DFT results

Li4ZnFeO6 (C2) by r2SCAN+U shifted to the HSE06 gap => refractive index at 589 nm (at 15° from b) 2.03, refractive index at 589 nm (at 40° from a) 2.59, refractive index at 589 nm (at 24° from c) 2.53
Mn₃Sn₂S₂ (No. 166) by DFT-r2SCAN => shear modulus 32.9 GPa, Young's modulus 79.7 GPa, Poisson ratio 0.21, density 5.70 g/cm³, hydrostatic bulk modulus 43.7 GPa, universal anisotropy index 0.25
CePO₄ (No. 14) by r2SCAN+U and HSE06 => static permittivity 12.2; vs experimental value: static permittivity = 11.6 (ceramic, microwave frequency)
SrAgBi (P63/mmc) by r2SCAN+rVV10 => bulk modulus 44 GPa
Pnma YF3(010) on Fm-3m Cs2GeF6(110) by r2SCAN+rVV10 => work of separation 0.393 J/m², shortest distance across 2.42 Å, interface dipole 1.29 eV
SrSi7P10 (P1), Sr vacancy by r2SCAN with HSE06 band edges (remark: further charges may be stable) => unpaired electrons (charge +2) 0.00, unpaired electrons (charge -1) 1, unpaired electrons (charge -2) 0.00
scheelite-type ZrSiO₄, silicon-site iron, substitution level 1/8 by DFT-HSE06 => calculated gap between filled and empty levels 2.153 eV, net spin moment of the cell 4 μB, largest spin moment on one atom 3.209 μB
ordered Cd₀.₂Hg₀.₈S (No. 82) by Hartree-Fock => calculated band gap 6.76 eV